First-principles data

Formula, Symmetry, Functional, Volume of the conventional unit cell [Å³], Number of atoms in the cell, Volume per atom [Å³]
CeThSn6, P4/mmm, r2SCAN meta-GGA, 212.7, 8, 26.59